DFT results

| Compound | Space group | System | Theory | Remark | Result |
|---|---|---|---|---|---|
| RuBi2YO8 | Cmmm | - | r²SCAN | - | shear modulus G 63.2 GPa; Young's modulus E 165 GPa; Poisson ratio (ν) 0.31; theoretical density 7.37 g/cc; bulk modulus under hydrostatic loading 139 GPa; AU 2.0 |
| GaAl6N3As4 | R3m | - | rVV10 | - | DOS near EF (about ±0.4 eV) 0.082 states/eV per atom |
| HoNaCs2Cl6 | Fm-3m | p-type carriers | r²SCAN + spin-orbit coupling | - | Seebeck coefficient at 300 K and a carrier concentration of 1e+18 cm⁻³ 736 μV K⁻¹; Seebeck coefficient at 300 K and a carrier concentration of 1e+19 cm⁻³ 538 μV K⁻¹; Seebeck coefficient at 300 K and a carrier concentration of 1e+20 cm⁻³ 341 μV K⁻¹; Seebeck coefficient at 300 K and a carrier concentration of 1e+21 cm⁻³ 150 μV K⁻¹ |
| LaAgCdSb2 | P3m1 | at 4 GPa | r²SCAN | - | lowest Γ-point phonon frequency excluding acoustic modes (imaginary reported as negative) 47.34 cm^-1 |
| IrK2H7 | C2/c | - | r²SCAN | - | ΔE_hull 40 meV/atom; cohesive energy Ec 2.88 eV/atom; theoretical density 3.38 g/cc; SOC-corrected formation energy -0.366 eV/atom |
| TiPtCu | P4/nmm | - | r²SCAN | - | lowest Γ-point phonon frequency excluding acoustic modes (imaginary reported as negative) 90.29 cm^-1 |
| orthorhombic antimony sesquioxide | Pccn | point defect Fe_Sb | r²SCAN with HSE06 band edges | further charges may be stable | (1+/0) charge transition level above the VBM 0.55 eV; (1+/0) charge transition level below the CBM 2.64 eV; (0/1-) charge transition level above the VBM 1.32 eV; (0/1-) charge transition level below the CBM 1.87 eV; (1-/2-) charge transition level above the VBM 2.91 eV |
| alpha-gallium mononitride | - | point defect Bi_Ga | r²SCAN with HSE06 band edges | further charges may be stable | emission bandwidth at 300 K for hole capture by a center of charge 0 0.47 eV |
| ordered Rb0.5Na0.5TaO3 | P4/mmm | - | r²SCAN | - | Vzz(Rb) 0.58 ×10²¹ V/m²; Rb quadrupolar asymmetry parameter ηQ 0.00; absolute value of the nuclear quadrupole coupling constant of rubidium 1.86 MHz; highest NQR transition frequency for Rb 0.931 MHz; Vzz(Na) -0.063 ×10²¹ V/m²; Na quadrupolar asymmetry parameter ηQ 0.00 |
| Heusler AlHfPd2 | Fm-3m | - | r²SCAN | - | shear modulus G 22.4 GPa; Young's modulus E 64.5 GPa; Poisson ratio (ν) 0.44; theoretical density 10.7 g/cc; bulk modulus under hydrostatic loading 169 GPa; AU 0.15 |
| bismuth nickel oxide | P2_1/m | - | r²SCAN+U shifted to the HSE06 gap | - | refractive index at 589 nm nearly parallel to a* 2.26; index of refraction along b at a wavelength of 589 nm 2.46; index of refraction at 589 nm for light polarized 4° from the c-axis 2.60 |
| Ga2IrSr | R-3m | - | r²SCAN | - | E_f -0.62 eV/atom |
| VRh3/Ge(111) Schottky junction | - | - | r²SCAN | - | specific interface energy γi 0.39 J/m2 |
| Ca4NiO6 | R-3c | Nd on Ca's site, site 18e at 0.37 0 0.25, in equilibrium with the phases into which the crystal would decompose | r²SCAN with HSE06 band edges | further charges may be stable | charge-state +1 formation energy (EF at the VB maximum) -1.43 eV; charge-state 0 formation energy (EF at the VB maximum) 0.69 eV |
| YMg5 | P4/mmm | (101) face, slab thickness = 6.7 Å | r²SCAN+D3(BJ) | - | vacuum work function 3.64 eV |
| TaSrBaN3 | C2/c | - | r²SCAN shifted to the HSE06 gap | - | static refractive index n(0) 2.49; ε∞ 6.19; refractive index n (λ = 589 nm) 2.67; static electronic birefringence 0.165; birefringence Δn at 589 nm 0.235; direct-transition absorption onset at α = 1 × 10⁴ cm⁻¹ 2.87 eV |
| Ga2SiSe | I-42d | n-type conduction | r²SCAN + spin-orbit coupling | - | Seebeck coefficient at 600 K and a carrier concentration of 1e+18 cm⁻³ -575 μV K⁻¹; Seebeck coefficient at 600 K and a carrier concentration of 1e+19 cm⁻³ -379 μV K⁻¹; Seebeck coefficient at 600 K and a carrier concentration of 1e+20 cm⁻³ -203 μV K⁻¹; Seebeck coefficient at 600 K and a carrier concentration of 1e+21 cm⁻³ -87 μV K⁻¹ |
| Fe8Sb2O15 | R32 | - | r²SCAN+U | - | theoretical density 4.95 g/cc; signed distance to the hull of all other phases (positive above) 24 meV/atom |
| HfPu2Tl2Se6 | C2/m | - | HSE | - | calculated energy gap 1.58 eV |
| Ba2Mg2Ga | C2/c | - | r²SCAN | - | bulk resistivity times mean free path along the axis where the product is largest 68.7 ×10⁻¹⁶ Ω m² |
| Al4Nb3Ti | Pm | - | AM05 | doubtful: it includes the strain energy of another functional's geometry | E_f -0.28 eV/atom |
| CuLi2P | P6_3/mmc | - | optB86b-vdW | - | magnetic moment per atom 0.00 μ_B/atom |
| VNi3(001) on ZnSb(100) | - | - | r²SCAN+rVV10 | - | minimum atom–atom distance between film and substrate 2.32 Å; interface dipole 0.12 eV |
| LaPdAl4 | Cmcm | - | r²SCAN | - | interband contribution to ε2 at 0.5 eV 79; interband contribution to ε2 at 0.75 eV 44; interband contribution to ε2 at 1 eV 34; interband contribution to ε2 at 1.25 eV 34; interband contribution to ε2 at 1.5 eV 28; interband contribution to ε2 at 2 eV 23 |
| La2Rh3PdSb4 | P-4m2 | - | r²SCAN | - | interband contribution to ε2 at 0.5 eV 60; interband contribution to ε2 at 0.75 eV 31; interband contribution to ε2 at 1 eV 24; interband contribution to ε2 at 1.25 eV 18; interband contribution to ε2 at 1.5 eV 15; interband contribution to ε2 at 2 eV 11 |
| ZnIrRhNb | I-4m2 | - | r²SCAN | - | bulk resistivity times mean free path along the axis where the product is largest 36.5 ×10⁻¹⁶ Ω m² |
| AlZnIrLa | R3m | - | r²SCAN | - | unscreened Drude plasma frequency ħω_p 4.18 eV; lowest principal unscreened plasma frequency 2.86 eV; energy of the lowest plasmon mode 13.06 eV; plasmonic figure of merit −ε′/ε″ at 633 nm 0.60; solar absorptance αs (opaque) 41 %; visible light transmittance of a 10 nm film 38 % |
| Al6Pd5Ni | Immm | - | r²SCAN | - | E_f -0.84 eV/atom |
| W13Mn3 | Amm2 | - | r²SCAN | - | bulk resistivity times mean free path along the axis where the product is largest 19.0 ×10⁻¹⁶ Ω m²; spin polarization of the current -55 % |
| Ca3Mg2Pt3 | P63/mcm | - | r²SCAN | - | free-carrier plasma frequency 2.97 eV; root-mean-square Fermi velocity 4.82 ×10⁵ m/s; product of electrical resistivity ρ and carrier mean free path λ 28.7 ×10⁻¹⁶ Ω m²; minimum plasma frequency 2.63 eV; plasma frequency along the direction where it is highest 3.54 eV; resistivity × MFP along the best axis 20.2 ×10⁻¹⁶ Ω m² |
| Ga7Cu2Y3 | Cmmm | - | r²SCAN | - | E_f -0.58 eV/atom |
| Zn4SeS3 | R3m | (11-20) surface | r²SCAN | - | specific surface energy 0.49 J/m2 |